Calculated properties

## triclinic AlK<sub>3</sub>As<sub>2</sub> (space group P-1), vanadium-for-Al substitution, Wyckoff site 2i, x = 0.17, y = 0.11, z = 0.51
r2SCAN+rVV10 with HSE06 band edges results
(2+/1+) defect level above the top of the valence band: 0.34 eV
(2+/1+) defect level below the bottom of the conduction band: 0.81 eV
(1+/0) defect level above the top of the valence band: 0.88 eV
donor ionization energy (1+/0): 0.27 eV

## triclinic SrBa<sub>3</sub>Sb<sub>2</sub>O<sub>9</sub> (space group P-1), vacancy on the Sr sublattice, 1b position, fractional coordinates 0, 0, 0.5
r2SCAN with HSE06 band edges results
(1-/2-) defect level above the top of the valence band: 1.37 eV
(1-/2-) defect level below the bottom of the conduction band: 3.75 eV

## wurtzite AlN, C-for-N substitution paired with a vacancy on the Al sublattice
HSE06 results
remark: C_N–v_Al(+3) can rearrange into a lower defect; C_N–v_Al(+3) may not be converged; C_N–v_Al(+2) can rearrange into a lower defect; C_N–v_Al(+2) may not be converged; C_N–v_Al can rearrange into a lower defect
(3+/2+) defect level above the top of the valence band: 0.92 eV
(3+/2+) defect level below the bottom of the conduction band: 4.68 eV

## alpha-Si<sub>3</sub>N<sub>4</sub> (space group P31c), Mn-for-Si substitution, Wyckoff site 6c, atomic coordinates 0.08, 0.51, 0
r2SCAN with HSE06 band edges results
remark: further charges may be stable
(1+/0) defect level above the top of the valence band: 1.41 eV
donor ionization energy (1+/0): 4.73 eV
acceptor ionization energy (0/1-): 2.39 eV
(0/1-) defect level below the bottom of the conduction band: 3.75 eV
(1-/2-) defect level above the top of the valence band: 3.70 eV
(1-/2-) defect level below the bottom of the conduction band: 2.44 eV

## monoclinic ZnGaInO<sub>4</sub> (space group P2/m), N-for-O substitution paired with a vacancy on the O sublattice, atomically ordered alloy
r2SCAN results
(2+/1+) defect level above the top of the valence band: 0.11 eV
(1+/1-) defect level above the top of the valence band: 1.89 eV

## RbBaScSi3O9 (space group P21/c), Sr on Rb's site
HSE06 results
remark: further charges may be stable
(1+/0) defect level above the top of the valence band: 5.84 eV
donor ionization energy (1+/0): 0.67 eV

## tetragonal InCd<sub>2</sub>AgS<sub>4</sub> (space group I-42m), Sn-for-In substitution
HSE06 results
remark: further charges may be stable
(1+/0) defect level above the top of the valence band: 1.74 eV
donor ionization energy (1+/0): 0.03 eV

## CuIn3P2Te2 (space group P-4m2), Cu vacancy
HSE06 results
acceptor ionization energy (0/1-): 0.04 eV
(0/1-) defect level below the bottom of the conduction band: 0.76 eV

## tetragonal YOF (space group P4/nmm), interstitial Y
HSE06 results
(3+/2+) defect level above the top of the valence band: 3.77 eV
(3+/2+) defect level below the bottom of the conduction band: 2.87 eV
(2+/1+) defect level above the top of the valence band: 4.31 eV
(2+/1+) defect level below the bottom of the conduction band: 2.33 eV
(1+/0) defect level above the top of the valence band: 5.51 eV
donor ionization energy (1+/0): 1.13 eV

## tetragonal SnCd<sub>2</sub>SiP<sub>4</sub> (space group I-4), Al-for-Sn substitution
HSE06 results
remark: further charges may be stable
(1+/1-) defect level above the top of the valence band: 0.13 eV
(1+/1-) defect level below the bottom of the conduction band: 1.82 eV

## stibiocolumbite (NbSbO<sub>4</sub>), Nb-on-Sb antisite defect
DD-RSH-CAM results
(2+/1+) defect level above the top of the valence band: 2.74 eV
(2+/1+) defect level below the bottom of the conduction band: 1.56 eV
(1+/0) defect level above the top of the valence band: 2.97 eV
donor ionization energy (1+/0): 1.32 eV

## rhombohedral Al<sub>6</sub>Ge<sub>5</sub> (space group R-3c), B-for-Ge substitution, Wyckoff position 18e at (0.35, 0, 0.25)
r2SCAN with HSE06 band edges results
acceptor ionization energy (0/1-): 0.00 eV
(0/1-) defect level below the bottom of the conduction band: 0.82 eV

## cubic Hf3N4 (space group I-43d), N vacancy
r2SCAN with HSE06 band edges results
remark: further charges may be stable
(3+/2+) defect level above the top of the valence band: 0.56 eV
(3+/2+) defect level below the bottom of the conduction band: 1.39 eV
(2+/1+) defect level above the top of the valence band: 0.89 eV
(2+/1+) defect level below the bottom of the conduction band: 1.06 eV
(1+/0) defect level above the top of the valence band: 1.94 eV
donor ionization energy (1+/0): 0.00 eV

## trigonal In<sub>2</sub>Bi<sub>4</sub>S<sub>9</sub> (space group P-3c1), native Bi interstitial
HSE06 results
(3+/1+) defect level above the top of the valence band: 1.06 eV
(3+/1+) defect level below the bottom of the conduction band: 0.19 eV

## monoclinic Pd<sub>2</sub>BaS<sub>4</sub> (space group P2<sub>1</sub>/m), Cl-for-S substitution, Wyckoff position 2e at (0.8, 0.25, 0.51)
HSE06 results
(1+/0) defect level above the top of the valence band: 0.59 eV
donor ionization energy (1+/0): 1.20 eV
acceptor ionization energy (0/1-): 1.17 eV
(0/1-) defect level below the bottom of the conduction band: 0.61 eV

## Sr6Y2Ga4O15 (space group C2), Zr on Y's site
DD-RSH-CAM results
(1+/1-) defect level above the top of the valence band: 5.67 eV
(1+/1-) defect level below the bottom of the conduction band: 1.23 eV

## thortveitite-type In<sub>2</sub>Si<sub>2</sub>O<sub>7</sub>, native O interstitial
HSE06 results
(1+/0) defect level above the top of the valence band: 1.63 eV
donor ionization energy (1+/0): 3.08 eV
(0/2-) defect level above the top of the valence band: 2.87 eV
(0/2-) defect level below the bottom of the conduction band: 1.84 eV

## zinc blende GeSi (space group F-43m), B-for-Si substitution
HSE06 results
acceptor ionization energy (0/1-): 0.03 eV

## tetragonal MgBi<sub>2</sub>O<sub>6</sub> (space group P4<sub>2</sub>/mnm), native Bi interstitial
HSE06 results
(3+/2+) defect level above the top of the valence band: 0.93 eV
(3+/2+) defect level below the bottom of the conduction band: 0.11 eV
(2+/1+) defect level above the top of the valence band: 0.99 eV
(2+/1+) defect level below the bottom of the conduction band: 0.05 eV
(1+/0) defect level above the top of the valence band: 1.02 eV
donor ionization energy (1+/0): 0.01 eV

## monoclinic Bi<sub>2</sub>O<sub>2</sub>Se (space group C2/c), Pb-for-Bi substitution
HSE06 results
(1+/1-) defect level above the top of the valence band: 0.86 eV
(1+/1-) defect level below the bottom of the conduction band: 0.75 eV

## monoclinic MgCu<sub>2</sub>SiSe<sub>3</sub>S (space group Cm), F-for-Se substitution, 4b position, fractional coordinates 0.12, 0.23, 0.74
r2SCAN with HSE06 band edges results
(1+/1-) defect level above the top of the valence band: 1.42 eV
(1+/1-) defect level below the bottom of the conduction band: 0.80 eV

## MoFe2P12 (space group Pbcn), Se on P's site, site 8d at 0.09 0.44 0.36
HSE06 results
remark: further charges may be stable
(1+/0) defect level above the top of the valence band: 0.62 eV
donor ionization energy (1+/0): 0.01 eV

## rhombohedral TiSc<sub>2</sub>CaO<sub>6</sub> (space group R3), Ti-on-Sc antisite defect, position 3a, x/a = 0, y/b = 0, z/c = 0.22
HSE06 results
remark: further charges may be stable
(1+/0) defect level above the top of the valence band: 4.22 eV
donor ionization energy (1+/0): 0.99 eV

## sodium hexafluoroscandate (Na₃ScF₆) (space group No. 14), F monovacancy, Wyckoff position 4e at (0.15, 0.18, 0.45)
HSE06 results
(1+/0) defect level above the top of the valence band: 7.52 eV
donor ionization energy (1+/0): 1.81 eV
acceptor ionization energy (0/1-): 8.34 eV
(0/1-) defect level below the bottom of the conduction band: 0.99 eV